Computed values

1. rhombohedral Ag4CaP2 (space group R-3m): GGA-PBEsol lowest q = 0 optical phonon frequency ν_opt (minus sign if imaginary) 61.61 cm⁻¹